{"compound": "monoclinic La₅GeS₅", "space_group": "C2/m, no. 12", "method": "r2SCAN+rVV10", "centroid of the occupied Ge 4p PDOS (E_F = 0) [eV]": -1.44, "sulfur 3p occupation number per atom": 4.6, "centroid of the occupied S 3p PDOS (E_F = 0) [eV]": -3.72}